First-principles data

[r2SCAN meta-GGA] tetragonal Co2VTi3 (space group P4/mmm): log moment slope with log volume = 3.52, hydrostatic bulk modulus = 128 GPa
[r2SCAN meta-GGA] L21 InTiAu2: log moment slope with log volume = 8.59, hydrostatic bulk modulus = 131 GPa
[r2SCAN meta-GGA] tetragonal Pt2FeV (space group P4/mmm): log moment slope with log volume = 0.85, hydrostatic bulk modulus = 213 GPa
[r2SCAN meta-GGA] trigonal Ir2YBa3O9 (space group P-3m1): log moment slope with log volume = 0.08, hydrostatic bulk modulus = 162 GPa
[r2SCAN meta-GGA] Zr6MnAg (space group I4/mmm): log moment slope with log volume = 1.12, hydrostatic bulk modulus = 92.8 GPa
[r2SCAN meta-GGA] Ba6PdAu (space group R-3): log moment slope with log volume = -0.10, hydrostatic bulk modulus = 13.0 GPa
[r2SCAN meta-GGA] tetragonal PtCo2V (space group P4/mmm): log moment slope with log volume = 2.41, hydrostatic bulk modulus = 193 GPa
[r2SCAN meta-GGA] orthorhombic NbSc3 (space group Pmm2): log moment slope with log volume = 1.39, hydrostatic bulk modulus = 77.6 GPa
[r2SCAN meta-GGA] Fe2HfAl (space group Fm-3m): log moment slope with log volume = 1.69, hydrostatic bulk modulus = 118 GPa
[r2SCAN meta-GGA] orthorhombic Mn4HfGe6 (space group Fmm2): log moment slope with log volume = 2.47, hydrostatic bulk modulus = 96.2 GPa